MgZnSnO₄ (space group Imma, orthorhombic) by r2SCAN => frequency of the strongest IR mode 421 cm⁻¹, intensity of the strongest IR band 1206 km/mol, sum of IR intensities 4104 km/mol, highest polar longitudinal optical phonon frequency 695 cm⁻¹
Al₁₇O₂₁N₃ (space group P1, triclinic) by r2SCAN => frequency of the strongest IR mode 491 cm⁻¹, intensity of the strongest IR band 2121 km/mol, sum of IR intensities 34337 km/mol, highest polar longitudinal optical phonon frequency 984 cm⁻¹
SrWN₃ (space group P1, triclinic) by r2SCAN => frequency of the strongest IR mode 723 cm⁻¹, intensity of the strongest IR band 1525 km/mol, sum of IR intensities 6705 km/mol, highest polar longitudinal optical phonon frequency 982 cm⁻¹
CsDyZnSe₃ (space group Cmcm, orthorhombic) by r²SCAN+rVV10 and r²SCAN => frequency of the strongest IR mode 128 cm⁻¹, intensity of the strongest IR band 336 km/mol, sum of IR intensities 983 km/mol, highest polar longitudinal optical phonon frequency 245 cm⁻¹
Ca₂NbO₃N (space group Cmc2₁, orthorhombic) by r2SCAN => frequency of the strongest IR mode 745 cm⁻¹, intensity of the strongest IR band 1130 km/mol, sum of IR intensities 8583 km/mol, highest polar longitudinal optical phonon frequency 973 cm⁻¹
VMoO₅ (space group Cm, monoclinic) by r²SCAN+U+rVV10 and HSE06 => frequency of the strongest IR mode 515 cm⁻¹, intensity of the strongest IR band 2505 km/mol, sum of IR intensities 8363 km/mol, highest polar longitudinal optical phonon frequency 1069 cm⁻¹
BaBe₂(BO₃)₂ (space group Fddd, orthorhombic) by r2SCAN => frequency of the strongest IR mode 1275 cm⁻¹, intensity of the strongest IR band 2255 km/mol, sum of IR intensities 9128 km/mol, highest polar longitudinal optical phonon frequency 1459 cm⁻¹
BaLa₂PtO₅ (space group P4/mbm, tetragonal) by r2SCAN => frequency of the strongest IR mode 555 cm⁻¹, intensity of the strongest IR band 1706 km/mol, sum of IR intensities 7602 km/mol, highest polar longitudinal optical phonon frequency 669 cm⁻¹